- La2MnAlSe6 (#225): PET-OMat-S (machine-learned potential) formation energy -1.1 eV per atom
- KSrRh$_{3}$PtBi$_{4}$ (P4/nmm): r²SCAN+rVV10 formation energy -0.4 eV per atom
- WMoSi$_{4}$ (P4/mmm): DFT-LDA formation energy -0.5 eV per atom
- L12 CrPt$_{3}$: r²SCAN formation energy -0.3 eV per atom
- Na$_{4}$CaTeI$_{4}$ (I4/mmm): r²SCAN formation energy -1.6 eV per atom
- Ca2Rh5B2Sb (P4/mbm): r²SCAN formation energy -0.7 eV per atom
- C14H14S2 (P21/c): r²SCAN+rVV10 formation energy 0.0 eV per atom
- K$_{2}$SrAu$_{4}$ (R$\bar{3}$m): r²SCAN+rVV10 formation energy -0.4 eV per atom